Calculated properties

melt-quenched amorphous Hf₀.₅₃La₀.₃₈Zr₀.₀₉O₁.₈₁ was studied in r2SCAN+rVV10 (remark: a learned potential made the glass; this method failed its lab check; its conductivities tend to be low), where its Allen-Feldman thermal conductivity at 300 K equals 0.783 W/(m K) and its thermal diffusivity at 300 K equals 0.332 mm²/s. Sc2MnAl in P4/mmm was studied in r²SCAN, where its absorption of a small sphere in water (400 to 700 nm) equals 18 μm²/μm³ and its absorption of a small sphere in water (700 to 1350 nm) equals 7.5 μm²/μm³. Within r2SCAN+rVV10, C₁₃H₉MnNO₅ in Imma is found to have a nearest neighbours (H–C) of 1.08 Å, a nearest neighbours (C–O) of 1.26 Å, a nearest neighbours (N–O) of 1.32 Å, a nearest neighbours (C–C) of 1.38 Å and a nearest neighbours (Mn–O) of 2.13 Å. KNaAgF₆ in C2 was studied in r2SCAN + spin-orbit coupling, where its magnetic anisotropy constant equals 0.19 MJ/m³, its magnetic anisotropy energy equals 0.19 meV per magnetic atom and its spin magnetisation equals 0.08 T. Within MACE-MPA-0 (machine-learned potential), HfLi₂Au₂Hg in Cm (remark: doubtful: it relaxed to a cell whose proportions differ from the given one's by over 8%) is found to have a formation energy of -0.34 eV per atom. Within HSE06, CuCrZrS₄ in P2/m is found to have a computed band gap of 0.76 eV. A 2D sheet of Ga₂Se₅ in C2/m (1 layer) was studied in LDA, where its surface ionization energy equals 5.50 eV. Cs₃Tm₃PaS₈ in R-3m was studied in r2SCAN+rVV10 (remark: 4f levels left out), where its energy above hull equals 2 meV/atom, its density equals 5.18 g/cm³, its net moment without 4f moments equals 0.00 μB per formula unit and its formation energy with spin-orbit coupling equals -2.117 eV/atom. NbMo3Co3 in P-6m2 (-1.5% uniaxial strain along [11-20]) was studied in EV93, where its computed band gap equals 0.00 eV. Within r²SCAN, NiSn₂ in P-1 is found to have a volume of 20.3 Å³ per atom. Within r²SCAN, the (001) surface of La17TiSn6O36 in P1 is found to have a surface energy of 0.57 J/m². The 99Ru Mössbauer spectrum of Sr₂GaRuO₆ in Fm-3m was studied in r²SCAN, where its isomer shift against Ru metal (Ru) equals 0.03 mm/s, its quadrupole coupling (Ru) equals -0.01 mm/s, its field gradient Vzz (Ru) equals -0.145 ×10²¹ V/m² and its field gradient's asymmetry (Ru) equals 0.00. The Br_S defect in Th₂S₅ in Pbcn (site 4c at 0 0.75 0.25) was studied in HSE06, where its transition level above valence band (+1/-1) equals 2.29 eV and its transition level below conduction band (+1/-1) equals 0.45 eV. CuAlF₅ in Immm was studied in r²SCAN, where its computed least direct gap equals 1.48 eV. Cu2Ti5S10 in P-1 was studied in r²SCAN, where its bulk modulus equals 73 GPa. Within HSE06, the Pt_Zr defect in ferroelectric orthorhombic zirconia is found to have a transition level above valence band (+2/+1) of 0.26 eV, a transition level below conduction band (+2/+1) of 5.24 eV, a transition level above valence band (+1/0) of 1.07 eV, a transition level below conduction band (+1/0) of 4.44 eV, a transition level above valence band (0/-1) of 2.87 eV and a transition level below conduction band (0/-1) of 2.64 eV. InGaThCl₆ in P-31c was studied in r2SCAN+rVV10, where its computed band gap equals 3.43 eV. CaGa5Si3 in P21/m was studied in r²SCAN, where its formation energy equals -0.15 eV per atom. Within r2SCAN + spin-orbit coupling, TiVNi in P4/nmm is found to have an orbital moments (spins along c, V) of -0.007 μB and an orbital moments (spins along [110], V) of -0.007 μB. Within HSE06, NbIrRhPt in Pmmm is found to have a density of states within about 0.2 eV of the Fermi level of 0.494 states/eV per atom and a mean Fermi velocity of 4.832 10⁵ m/s. Within r²SCAN, Cu28Be3Ge5 in Cm is found to have a bulk modulus of 151 GPa. Within r²SCAN, Ag6AlF8 in P-3m1 is found to have a wavelength (dip in reflectance) of 720 nm and a reflectance (dip in reflectance) of 1 %. triclinic CaSi₂O₅ was studied in r²SCAN, where its mean linear thermal expansion (1000 K) equals 10.6 ppm/K. WCrB2 in I-4m2 was studied in r²SCAN, where its mean Bader charge (W) equals 0.78 e, its mean Bader charge (Cr) equals 0.90 e and its mean Bader charge (B) equals -0.84 e. SrIn₅ in P6/mmm was studied in HSE06, where its computed band gap equals 0.00 eV. Within r²SCAN, InAl₆P₇ in R3m is found to have a volume of 21.2 Å³ per atom. La₅NiRe₃O₁₆ in P-1 was studied in r2SCAN+U, where its site moments (Ni) equals 1.69 μB. Within r²SCAN, Mg₇Au₂ in P-3m1 is found to have a volume of 19.9 Å³ per atom. AuInSe₂ in I-42m (at 300 K) was studied in r2SCAN+rVV10, where its median free path (heat carriers) equals 27 nm, its median speed (heat carriers) equals 1.7 km/s and its median lifetime (heat carriers) equals 15 ps. Within r2SCAN+rVV10, Cm2Br5 in P21/m is found to have a hole mass (along b) of 1.4 m_e and a hole mass (along a) of 1.7 m_e. Pb₂Mg₂S₃Se in Pmm2 was studied in TM, where its formation energy equals -0.79 eV per atom. Within r²SCAN, Zr₂Ni₂GaSb in I-42d is found to have a strongest infrared line of 232 cm-1, a strongest infrared line's intensity of 676 km/mol, a total infrared intensity of 1863 km/mol and a highest polar longitudinal frequency of 267 cm-1.